Calculated properties

β-TeO2 [Pbca] was studied in r2SCAN+D3(BJ), where its reciprocal of the direction-averaged inverse hole effective mass equals 0.901 m_0.